DFT results

r2SCAN meta-GGA run on AlV2B6 [P6/mmm] finished: visible light transmittance of a film 10 nm thick = 19 %, optical reflectance for 800 nm light = 57 %, difference in reflectivity between polarization directions at a wavelength of 800 nm = 4 points